DFT results

formula	symmetry	functional	unit cell volume (hexagonal axes, 24 atoms) [Å³]
ThOsH₆	R3̄m, rhombohedral	PBEsol	199.4